Computed values

LaMn4Si2 (Cmmm) was studied in r2SCAN meta-GGA, where its unit cell volume equals 248.6 Å³, its number of atoms in the cell equals 14 and its volume per atom equals 17.76 Å³.
CaCr6Sn (I4/mmm) was studied in r2SCAN meta-GGA, where its unit cell volume (Z = 4) equals 530.9 Å³.
Within GFN1-xTB (tight binding), Ga3AlP3Sb (Amm2) is found to have a unit cell volume of 373.6 Å³ and a number of formula units Z of 2.
Within DFT (PBEsol), NpPt3 (P63/mmc) is found to have a unit cell volume (Z = 2) of 137.5 Å³.